We ran DFT (r2SCAN) on orthorhombic PtAg3Cu4 intermetallic in Pmm2 and found that its mean atomic volume is 14.2 Å3/atom.
We ran PET-OMat-S (machine-learned potential) on ScAl2N3 in I-4m2 and found that its formation energy from the elements is -1.44 eV atom⁻¹.
We ran DFT (r2SCAN) on orthorhombic Ag5(PO4)F2 in Amm2 and found that its energy above the convex hull is 22 meV atom⁻¹, its cohesive energy is 3.76 eV atom⁻¹ and its density is 6.71 g cm⁻³.
We ran DFT (r2SCAN) on Ba2RhAu3Sn4 in P-4m2 and found that its unscreened Drude plasma energy is 4.40 eV, its smallest principal Drude plasma energy ħω_p is 2.70 eV, its energy of the lowest plasmon mode is 11.27 eV, its plasmonic quality factor −ε1/ε2 at 633 nm is 0.39, its absorptance averaged over the solar spectrum in the opaque limit is 40 % and its daylight transmittance of a 10 nm film is 37 %.
When tetragonal RhZnAl4 intermetallic in I41/amd is calculated with DFT (r2SCAN), the ε2^inter(0.5 eV) is 101, the ε2^inter(0.75 eV) is 41, the ε2^inter(1 eV) is 25, the ε2^inter(1.25 eV) is 15, the ε2^inter(1.5 eV) is 8.1 and the ε2^inter(2 eV) is 6.3.
We ran r2SCAN+rVV10 on amorphous Hf36Sc26Zr23Al15 oxide (remark: a learned potential made the glass; this method failed its lab check; its conductivities tend to be low) and found that its 100 K thermal conductivity by the Allen-Feldman (AF) method is 0.436 W/mK, its 150 K thermal conductivity by the Allen-Feldman (AF) method is 0.635 W/mK, its 200 K thermal conductivity by the Allen-Feldman (AF) method is 0.784 W/mK, its 250 K thermal conductivity by the Allen-Feldman (AF) method is 0.891 W/mK, its 400 K thermal conductivity by the Allen-Feldman (AF) method is 1.06 W/mK and its 500 K thermal conductivity by the Allen-Feldman (AF) method is 1.11 W/mK.
When Ga3Al2P2Bi3 in R3m is calculated with MACE-MPA-0 (machine-learned potential), the polycrystalline shear modulus in the Voigt-Reuss-Hill approximation is 15.71 GPa, the Hill Young's modulus EH is 42.87 GPa, the elastic stiffness c11 is 74.23 GPa, the elastic stiffness c12 is 42.99 GPa, the elastic stiffness c13 is 38.13 GPa and the elastic stiffness c33 is 89.46 GPa.
We ran hybrid DFT (HSE06) on rhombohedral Zn4FeSe5 (zinc iron selenide) in R3m and found that its calculated band gap Eg is 2.55 eV.
We ran DFT (LDA) on tetragonal Rb2LiOCl in P4/mmm and found that its formation energy from the elements is -1.74 eV atom⁻¹.
When Vac_Sc× (site 5 of 5) in tetragonal Sc12GaAl3 intermetallic in P4/mmm (32-atom supercell) is calculated with r2SCAN+SOC, the average DOS within approximately ±0.4 eV of the Fermi level is 1.236 states/eV per atom.
When monoclinic C4H14Cl2N2Pd in P21/c is calculated with r2SCAN+rVV10, the energy above the convex hull is 141 meV atom⁻¹, the cohesive energy is 3.80 eV atom⁻¹ and the density is 1.99 g cm⁻³.
When monoclinic Na3YNp2S6 (sodium yttrium neptunium sulfide) in C2/m is calculated with DFT (r2SCAN), the absolute difference between majority- and minority-spin VBM energies is 2.15 eV and the onset of opposite-spin states above the bottom of the conduction band is 0.41 eV.